Computed values

- monoclinic potassium uranium zirconium sulfide (K₂UZr₂S₆) (No. 12): r2SCAN+rVV10 absolute local spin moment on U including SOC 2.08 μB
- monoclinic Pb(O₂)Br₂ (No. 12): r2SCAN+rVV10 absolute local spin moment on O including SOC 0.57 μB
- HfCuAl (Amm2): r²SCAN absolute local spin moment on Hf including SOC 0.44 μB, net spin moment with SOC 0.84 μB per formula unit
- monoclinic potassium mercury platinum oxide (K₃Hg₂PtO₆) (No. 12): r²SCAN absolute local spin moment on Pt including SOC 0.21 μB, net spin moment with SOC 0.81 μB per formula unit
- EuPdSbO6 (P-31c): r²SCAN absolute local spin moment on Eu including SOC 5.97 μB, net spin moment with SOC 5.98 μB per formula unit
- trigonal Mn₂I₃Br (No. 156): r2SCAN+U+rVV10 absolute local spin moment on Mn including SOC 4.60 μB
- SrAgIO6 (P312): r²SCAN absolute local spin moment on Ag including SOC 0.74 μB, absolute local spin moment on O including SOC 0.20 μB
- orthorhombic cesium neptunium zirconium telluride (CsNpZrTe₅) (No. 51): r2SCAN+rVV10 absolute local spin moment on Np including SOC 3.45 μB, absolute local spin moment on Te including SOC 0.08 μB
- monoclinic gold plutonium bromide (AuPuBr₄) (No. 15): r2SCAN+rVV10 absolute local spin moment on Pu including SOC 4.64 μB
- Ta2WCr (Fm-3m): r²SCAN absolute local spin moment on Cr including SOC 1.55 μB
- tetragonal Mg₂MnAu₉ intermetallic (No. 123): r²SCAN absolute local spin moment on Mn including SOC 4.39 μB
- Sc3US6 (P21/m): r²SCAN absolute local spin moment on U including SOC 2.31 μB
- orthorhombic europium gold germanide (Eu₂AuGe₃) (No. 69): r²SCAN absolute local spin moment on Eu including SOC 6.78 μB, net spin moment with SOC 13.93 μB per formula unit
- trigonal strontium indium iridium oxide (SrInIrO₆) (No. 163): r²SCAN absolute local spin moment on Ir including SOC 0.67 μB, net spin moment with SOC 1.81 μB per formula unit
- monoclinic francium copper iron fluoride (Fr₂Cu₃FeF₁₂) (No. 12): r2SCAN+U absolute local spin moment on Fe including SOC 4.01 μB, net spin moment with SOC 3.00 μB per formula unit
- CoTaSe2 (P21/c): r2SCAN+rVV10 absolute local spin moment on Co including SOC 1.17 μB